DFT results

Crystal	Space group	Functional	Result
cubic BaF2	Fm-3m	PBEsol	cell volume (Z = 4) 230.5 Å³
ThCr2Si2-type BaPd₂As₂	-	vdW-DF-cx	cell volume (Z = 2) 206.6 Å³
BaCaSbI	R3̄m	r2SCAN+rVV10	cell volume (hexagonal axes) 1016 Å³; number of atoms in the cell 24
Rb₃VO₄	P4̄3m	mBEEF	cell volume (Z = 1) 183.2 Å³; volume per atom 22.90 Å³
Sr₃MnN₃	Cmcm	N12	cell volume (Z = 4) 488.8 Å³
GdGaO₃	R3c	PBE	cell volume (hexagonal axes, Z = 6) 353.0 Å³
TiTa	Pmm2	BLYP	cell volume 109.6 Å³; number of atoms in the cell 6
SrMnTeO6	P312	r2SCAN+U	cell volume 121.3 Å³; number of formula units Z 1